First-principles data

sodium tantalate (R3c, no. 161)
functional: GGA-PBEsol
unit cell volume (hexagonal axes, Z = 6): 356.6 Å³